[PBE] K2ZnO2 in I4/mmm, No. 139: magnetic moment per atom = 0.00 μB per atom